| crystal | space group | method | remark | result |
|---|---|---|---|---|
| ZrPtSi | Pnma, orthorhombic | r2SCAN+D4 | - | density 10.72 g/cm³; energy above competing phases -120 meV/atom; states at Fermi level 0.09 per eV per atom |
| elpasolite Cs2KCoF6 | - | r2SCAN+U | the magnetic order is undecided | largest atomic moment 3.16 μB; magnetisation 0.26 T; lead of parallel spins over the best other order 0.0 meV per magnetic atom |
| LiIrP2 | P6_3/mmc, hexagonal | HSE06 | - | computed least direct gap 0.60 eV |
| Mg2SiS4 | Fd-3m, cubic | PBEsol | - | lowest optical phonon at the zone centre (negative if imaginary) 101.8 cm⁻¹; mean lattice thermal conductivity at 300 K 8.976 W/(m K); mean lattice thermal conductivity at 300 K with a single isotope of each element 9.074 W/(m K) |